Computed values

Task: estimate the DFT-r2SCAN result for monoclinic Nd(OH)₃·H₂O (space group #11) (remark: 4f moments left out).
Answer: net moment 0.00 μB/formula unit

Q: What does r2SCAN0 give for monoclinic Na₂Ca(SO₄)₂ (sodium calcium sulfate) (space group #15)?
A: The total magnetic moment is 0.00 μB/formula unit.

Task: estimate the HISS result for VPd3 (space group P63/mmc).
Answer: total magnetization per formula unit 0.00 μB

Q: What does r2SCAN+U give for rhombohedral Mo₃Li₄O₈ (space group #160)?
A: The net magnetisation is 0.00 μB per formula unit.